Crystal; Space group; Theory; Result
BaC2N2S2; C2/c; DFT (r2SCAN); "Vzz(Ba) 7.88 ×10²¹ V/m²; EFG asymmetry (Ba) 0.92; Ba NQCC (absolute value) 45.0 MHz; maximum barium nuclear quadrupole resonance (NQR) frequency 25.4 MHz; Vzz(C) -3.56 ×10²¹ V/m²; EFG asymmetry (C) 0.13"
ZrFe4B2; P42/mnm; DFT (r2SCAN); "Vzz(B) -0.28 ×10²¹ V/m²; EFG asymmetry (B) 0.98; B NQCC (absolute value) 0.274 MHz; maximum boron nuclear quadrupole resonance (NQR) frequency 0.157 MHz"
Y3Zn4Ga2; C2/m; DFT (r2SCAN); "Vzz(Ga) 5.34 ×10²¹ V/m²; EFG asymmetry (Ga) 0.06; Ga NQCC (absolute value) 22.1 MHz; maximum gallium nuclear quadrupole resonance (NQR) frequency 11.1 MHz"
AlHf2Ta; P4/mmm; DFT (r2SCAN); "Vzz(Hf) 2.66 ×10²¹ V/m²; EFG asymmetry (Hf) 0.00; Hf NQCC (absolute value) 216 MHz; maximum hafnium nuclear quadrupole resonance (NQR) frequency 46.4 MHz; Vzz(Ta) 20.8 ×10²¹ V/m²; EFG asymmetry (Ta) 0.00"
AgPtIO6; P-31c; DFT (r2SCAN); "Vzz(O) -15.8 ×10²¹ V/m²; EFG asymmetry (O) 0.58; O NQCC (absolute value) 9.78 MHz; maximum oxygen nuclear quadrupole resonance (NQR) frequency 2.77 MHz"
LiMn(SO4)(OH); P21/c; r2SCAN+U; "Vzz(S) 1.00 ×10²¹ V/m²; EFG asymmetry (S) 0.83; S NQCC (absolute value) 1.67 MHz; maximum sulfur nuclear quadrupole resonance (NQR) frequency 0.925 MHz"
Ni4P2Tb; P4_2/mnm; DFT (r2SCAN); "Vzz(Ni) -1.63 ×10²¹ V/m²; EFG asymmetry (Ni) 0.20; Ni NQCC (absolute value) 6.39 MHz; maximum nickel nuclear quadrupole resonance (NQR) frequency 3.22 MHz; Vzz(P) 2.67 ×10²¹ V/m²; EFG asymmetry (P) 0.77"
TiTaN; P3m1; DFT (r2SCAN); "Vzz(Ti) -1.58 ×10²¹ V/m²; EFG asymmetry (Ti) 0.00; Ti NQCC (absolute value) 9.42 MHz; maximum titanium nuclear quadrupole resonance (NQR) frequency 2.02 MHz; Vzz(Ta) -4.41 ×10²¹ V/m²; EFG asymmetry (Ta) 0.00"
B2InRu5Y2; P4/mbm; DFT (r2SCAN); "Vzz(Y) 9.80 ×10²¹ V/m²; EFG asymmetry (Y) 0.52; Vzz(In) 6.15 ×10²¹ V/m²; EFG asymmetry (In) 0.00; In NQCC (absolute value) 115 MHz; maximum indium nuclear quadrupole resonance (NQR) frequency 19.1 MHz"
Ag4CaMg2Zn; R-3m; DFT (r2SCAN); "Vzz(Ca) -0.87 ×10²¹ V/m²; EFG asymmetry (Ca) 0.00; Ca NQCC (absolute value) 0.860 MHz; maximum calcium nuclear quadrupole resonance (NQR) frequency 0.184 MHz; Vzz(Mg) 1.08 ×10²¹ V/m²; EFG asymmetry (Mg) 0.00"
F6InSrTl; Imma; DFT (r2SCAN); "Vzz(In) 15.6 ×10²¹ V/m²; EFG asymmetry (In) 0.02; In NQCC (absolute value) 292 MHz; maximum indium nuclear quadrupole resonance (NQR) frequency 48.6 MHz"
CsScUS5; Cmcm; r2SCAN+rVV10; "Vzz(Cs) 5.95 ×10²¹ V/m²; EFG asymmetry (Cs) 0.12; Cs NQCC (absolute value) 0.494 MHz; maximum cesium nuclear quadrupole resonance (NQR) frequency 0.106 MHz; Vzz(Sc) 1.56 ×10²¹ V/m²; EFG asymmetry (Sc) 0.90"
Gd2Nb3Ge4; Pnma; DFT (r2SCAN); "Vzz(Gd) -4.76 ×10²¹ V/m²; EFG asymmetry (Gd) 0.77; Gd NQCC (absolute value) 146 MHz; maximum gadolinium nuclear quadrupole resonance (NQR) frequency 79.9 MHz"
Ru4TiV3; Pmmm; DFT (r2SCAN); "Vzz(Ti) -0.23 ×10²¹ V/m²; EFG asymmetry (Ti) 0.31; Ti NQCC (absolute value) 1.38 MHz; maximum titanium nuclear quadrupole resonance (NQR) frequency 0.293 MHz"
CrGeOS; Amm2; r2SCAN+rVV10; "Vzz(S) -2.25 ×10²¹ V/m²; EFG asymmetry (S) 0.97; S NQCC (absolute value) 3.78 MHz; maximum sulfur nuclear quadrupole resonance (NQR) frequency 2.17 MHz"
Ba3Ga2Ge4O14; P321; DFT (r2SCAN); "Vzz(Ba) 16.0 ×10²¹ V/m²; EFG asymmetry (Ba) 0.96; Ba NQCC (absolute value) 91.2 MHz; maximum barium nuclear quadrupole resonance (NQR) frequency 52.1 MHz; Vzz(Ga) -7.17 ×10²¹ V/m²; EFG asymmetry (Ga) 0.00"
GaPd8Sn2; Immm; DFT (r2SCAN); "Vzz(Ga) -1.20 ×10²¹ V/m²; EFG asymmetry (Ga) 0.33; Ga NQCC (absolute value) 4.96 MHz; maximum gallium nuclear quadrupole resonance (NQR) frequency 2.52 MHz; Vzz(Sn) -3.99 ×10²¹ V/m²; EFG asymmetry (Sn) 0.20"
Al2Ir2MgNiZr3; Amm2; DFT (r2SCAN); "Vzz(Mg) 0.51 ×10²¹ V/m²; EFG asymmetry (Mg) 0.74; Mg NQCC (absolute value) 2.44 MHz; maximum magnesium nuclear quadrupole resonance (NQR) frequency 0.673 MHz; Vzz(Ni) 2.50 ×10²¹ V/m²; EFG asymmetry (Ni) 0.50"
Cl6RbTlW; P-31c; r2SCAN+U+rVV10; "Vzz(W) 31.5 ×10²¹ V/m²; EFG asymmetry (W) 0.00; Vzz(Cl) 12.9 ×10²¹ V/m²; EFG asymmetry (Cl) 0.25; Cl NQCC (absolute value) 25.5 MHz; maximum chlorine nuclear quadrupole resonance (NQR) frequency 12.9 MHz"
Ir5La8Ru; I-4; DFT (r2SCAN); "Vzz(Ru) -9.75 ×10²¹ V/m²; EFG asymmetry (Ru) 0.00; Ru NQCC (absolute value) 108 MHz; maximum ruthenium nuclear quadrupole resonance (NQR) frequency 32.5 MHz"
CdCl4GaI; C2/m; r2SCAN+rVV10; "Vzz(Cd) -9.28 ×10²¹ V/m²; EFG asymmetry (Cd) 0.30; Vzz(Ga) -7.30 ×10²¹ V/m²; EFG asymmetry (Ga) 0.15; Ga NQCC (absolute value) 30.2 MHz; maximum gallium nuclear quadrupole resonance (NQR) frequency 15.1 MHz"
NiAs-type IrSn; P63/mmc; DFT (r2SCAN); "Vzz(Sn) 6.49 ×10²¹ V/m²; EFG asymmetry (Sn) 0.00"
Fe9LaSi4; I4/mcm; DFT (r2SCAN); "Vzz(La) -4.24 ×10²¹ V/m²; EFG asymmetry (La) 0.00; La NQCC (absolute value) 21.1 MHz; maximum lanthanum nuclear quadrupole resonance (NQR) frequency 4.53 MHz; Vzz(Si) -1.96 ×10²¹ V/m²; EFG asymmetry (Si) 0.68"
Br3PbRb; Pnma; r2SCAN+rVV10; "Vzz(Rb) -0.84 ×10²¹ V/m²; EFG asymmetry (Rb) 0.90; Rb NQCC (absolute value) 2.72 MHz; maximum rubidium nuclear quadrupole resonance (NQR) frequency 1.53 MHz; Vzz(Pb) -10.9 ×10²¹ V/m²; EFG asymmetry (Pb) 0.82"